- Pd7S4 in P21212: r²SCAN distance to the convex hull 27 meV/atom, cohesive energy (E_coh) 4.02 eV atom⁻¹, density of states at the Fermi level 0.42 per eV per atom, bare linear specific-heat coefficient γb 10.9 mJ/(mol K²), D_calc 8.17 g/cm3
- tetragonal CrPt8 in I4/mmm: r²SCAN distance to the convex hull 0.0 meV/atom, cohesive energy (E_coh) 5.61 eV atom⁻¹, density of states at the Fermi level 1.48 per eV per atom, bare linear specific-heat coefficient γb 31.41 mJ/(mol K²), D_calc 19.77 g/cm3, formation energy with SOC -0.162 eV atom⁻¹